DFT results

crystal & space group & functional & remark & result \\
\hline
Ti3Ni2Au3 & P-62m & EAM (force field) & doubtful: it relaxed to a cell whose proportions differ from the given one's by over 8% & unit cell volume (8 atoms) 130.0 Å³ \\
TiGeTe & P4/nmm & vdW-DF3-opt2 & doubtful: it relaxed to a cell whose proportions differ from the given one's by over 8% & unit cell volume 119.0 Å³; number of formula units Z 2 \\
HfWN & P3m1 & SevenNet-0 (machine-learned potential) & - & unit cell volume (3 atoms) 40.99 Å³ \\
TlNpO4 & P2_1/c & DFT-r2SCAN & - & unit cell volume (24 atoms) 406.1 Å³ \\